Compound & Space group & System & Functional & Phonon-limited resistivity at 300 K along the best direction in r2SCAN, with any correction for spin-orbit coupling [μΩ cm] & Ratio of the highest to the lowest resistivity by direction in r2SCAN, with any correction for spin-orbit coupling & Phonon-limited resistivity at 77 K by Ziman's formula in r2SCAN, with any correction for spin-orbit coupling [μΩ cm] & Rise of the phonon-limited resistivity with temperature at 300 K in r2SCAN, with any correction for spin-orbit coupling [% per K] & Drude lifetime of the electrons at 300 K in r2SCAN, with any correction for spin-orbit coupling [fs] & Plasma energy in r2SCAN, with any correction for spin-orbit coupling [eV] \\
\hline
CaRhH$_3$ & Pm$\bar{3}$m & spin-orbit: if heavy & DFT (r2SCAN) & 1.93 & 1.00 & 0.14 & 0.717 & 66.3 & 6.19 \\